Calculations on Ca6Al2Sb in Immm with r2SCAN yield a real part of the dielectric function at 633 nm of -0.01 and a dielectric loss factor ε″ at 633 nm wavelength of 11.
With r2SCAN, we obtain for HfRhCu in Cmcm a number of 5d electrons per hafnium atom in filled states of 2.9, a mean energy of the filled hafnium 5d states measured from the Fermi level of -2.73 eV, a number of 4d electrons per rhodium atom in filled states of 8.4, a mean energy of the filled rhodium 4d states measured from the Fermi level of -3.02 eV, a number of 3d electrons per copper atom in filled states of 9.7 and a mean energy of the filled copper 3d states measured from the Fermi level of -3.07 eV.